Calculated properties

formula & space group & method & remark & result \\
\hline
CuAl2-type Pb$_{2}$Au & - & MACE-MPA-0 (machine-learned potential) & - & conventional cell volume 323.0 Å³; number of atoms in the cell 12 \\
AgCdBi & No. 12 & HSE06 & - & volume of the unit cell 307.3 Å³; number of atoms in the cell 12 \\
TiRuBr$_{6}$ & No. 162 & rev-vdW-DF2 & - & volume of the unit cell 216.5 Å³; number of formula units Z 1; volume per atom 27.06 Å³ \\
AlGe$_{2}$O$_{5}$(OH) & No. 31 & r2SCAN & - & volume of the conventional unit cell (Z = 4) 342.0 Å³ \\
VFeCoAl & F-43m & r2SCAN & - & unit-cell volume (Z = 4) 184.5 Å³ \\
TbRhSb & No. 62 & r2SCAN & - & unit cell volume 255.0 Å³; number of formula units Z 4 \\
CaCdC$_{2}$O$_{6}$ & No. 148 & LDA & - & unit-cell volume (hexagonal axes, 30 atoms) 343.7 Å³ \\
In$_{2}$CuO$_{4}$ & No. 130 & HSE06 & not the ground state & unit-cell volume (28 atoms) 336.2 Å³; volume per atom 12.01 Å³ \\
LiBa3Cu2P3 & P-62m & r2SCAN+rVV10 & - & unit-cell volume 212.2 Å³; number of formula units Z 1 \\
BaCuZn$_{2}$ & No. 166 & r2SCAN & - & unit cell volume (hexagonal axes, 12 atoms) 281.2 Å³; volume per atom 23.43 Å³ \\
palladium diarsenide & No. 205 & r2SCAN+rVV10 & - & volume of the unit cell 216.7 Å³; number of atoms in the cell 12 \\
Sc$_{2}$C$_{3}$N$_{6}$ & No. 12 & MS1 & - & unit cell volume (Z = 2) 245.1 Å³; volume per atom 11.14 Å³ \\
Ca$_{2}$Sn$_{2}$AsP$_{3}$ & No. 5 & r2SCAN+rVV10 & - & unit cell volume 429.9 Å³; number of formula units Z 2 \\
Mg$_{2}$Cu & No. 70 & rev-vdW-DF2 & - & cell volume V (Z = 16) 861.6 Å³ \\
ZnHgSeTe & No. 25 & PBE & - & unit cell volume 119.9 Å³; number of formula units Z 1 \\
SrCuP & No. 194 & r2SCAN & - & unit-cell volume (Z = 2) 124.1 Å³ \\
Pb4SeTe3 & Cmmm & PBEsol & - & unit cell volume (16 atoms) 514.5 Å³; volume per atom 32.15 Å³ \\
TiZr$_{2}$Al & No. 166 & SevenNet-l3i5 (machine-learned potential) & - & cell volume (hexagonal axes, 12 atoms) 239.1 Å³; volume per atom 19.92 Å³ \\
Ta$_{2}$O$_{3}$(SeO$_{3}$)$_{2}$ & No. 14 & r2SCAN & - & conventional cell volume (Z = 4) 754.0 Å³; volume per atom 14.50 Å³ \\
MgAlSi & No. 62 & r2SCAN & - & unit-cell volume (Z = 4) 209.3 Å³ \\
ordered Hf$_{0.4}$Zr$_{0.6}$O$_{2}$ & No. 139 & PBEsol & - & unit cell volume 321.6 Å³; number of atoms in the cell 30 \\
Ta$_{5}$WC$_{6}$ & No. 65 & PBE & - & cell volume V (24 atoms) 265.7 Å³ \\
full-Heusler Co$_{2}$ZrGa & No. 225 & PBEsol & - & unit-cell volume (Z = 4) 213.7 Å³ \\
CuCoScF$_{7}$ & No. 2 & r2SCAN+U & - & volume of the conventional unit cell (20 atoms) 242.8 Å³; volume per atom 12.14 Å³ \\
CuY3N & Pm-3m & LDA & - & cell volume V 100.0 Å³; number of atoms in the cell 5 \\
KBaI$_{3}$ & No. 161 & r2SCAN+rVV10 & - & volume of the unit cell (hexagonal axes) 1525 Å³; number of formula units Z 6; volume per atom 50.83 Å³ \\
Cs$_{2}$MgI$_{3}$Br & No. 71 & r2SCAN+rVV10 & - & unit-cell volume (Z = 2) 588.7 Å³ \\
La$_{8}$Sb$_{7}$ & No. 225 & r2SCAN & - & unit cell volume (Z = 4) 2217 Å³ \\
nickel bromide & No. 166 & vdW-DF-C09 & - & volume of the conventional unit cell (hexagonal axes, Z = 3) 201.3 Å³ \\
ScInAl2N4 & P4/mmm & PET-OMat-S (machine-learned potential) & - & unit-cell volume (8 atoms) 84.90 Å³; volume per atom 10.61 Å³ \\
Al4TeSeS2 & R3m & vdW-DF3-opt2 & - & cell volume (hexagonal axes) 594.6 Å³; number of atoms in the cell 24 \\
CaMnTe$_{2}$ & No. 166 & r2SCAN & - & unit cell volume (hexagonal axes, 12 atoms) 344.2 Å³; volume per atom 28.68 Å³ \\